Q: What does r2SCAN with spin–orbit coupling give for tetragonal Sr$_{4}$BiNTe [I4mm] (remark: The undoped crystal's own electrons and holes change the coefficient by 10 μV/K or more up to 10¹⁸ per cm³ at 900 K, and the second set's often at heavier doping and lower temperature too. Those values hang on the gap, and on giving electrons and holes the same relaxation time. r2SCAN usually makes a gap too narrow. HSE06 gives these bands a gap of 0.94 eV)?
A: The Seebeck coefficient at zero doping and 600 K with 1/τ(E) ∝ DOS(E) is -377 μV/K and the Seebeck coefficient at zero doping and 900 K with 1/τ(E) ∝ DOS(E) is -303 μV/K.

Q: What does r2SCAN with spin–orbit coupling give for Ag2GaBO4 [I-4] (remark: The undoped crystal's own electrons and holes change the coefficient by 10 μV/K or more up to 10¹⁸ per cm³ at 600 K and up to 10¹⁹ at 900 K, and the second set's often at heavier doping and lower temperature too. Those values, of which some even have their sign reversed, hang on the gap, and on giving electrons and holes the same relaxation time. r2SCAN usually makes a gap too narrow. HSE06 gives these bands a gap of 2.03 eV)?
A: The Seebeck coefficient at zero doping and 600 K with 1/τ(E) ∝ DOS(E) is -658 μV/K and the Seebeck coefficient at zero doping and 900 K with 1/τ(E) ∝ DOS(E) is -418 μV/K.

Task: estimate the r2SCAN with spin–orbit coupling result for monoclinic SrSnS$_{2}$ [P2$_{1}$/c].
Answer: Seebeck coefficient at zero doping and 900 K with 1/τ(E) ∝ DOS(E) 222 μV/K

Task: estimate the r2SCAN with spin–orbit coupling result for cubic caesium tin chloride [Pm$\bar{3}$m] (remark: The undoped crystal's own electrons and holes change the coefficient by 10 μV/K or more up to 10¹⁸ per cm³ at 900 K, and the second set's often at heavier doping and lower temperature too. Those values hang on the gap, and on giving electrons and holes the same relaxation time. r2SCAN usually makes a gap too narrow. HSE06 gives these bands a gap of 0.81 eV).
Answer: Seebeck coefficient at zero doping and 300 K with 1/τ(E) ∝ DOS(E) 608 μV/K, Seebeck coefficient at zero doping and 600 K with 1/τ(E) ∝ DOS(E) 380 μV/K and Seebeck coefficient at zero doping and 900 K with 1/τ(E) ∝ DOS(E) 282 μV/K